Computed values

| Crystal | Space group | Method | Cell volume V (6 atoms) [Å³] |
|---|---|---|---|
| tetragonal ordered CsK<sub>0.5</sub>Rb<sub>0.5</sub>Te | P-4m2 | PBEsol+D3(BJ) | 295.0 |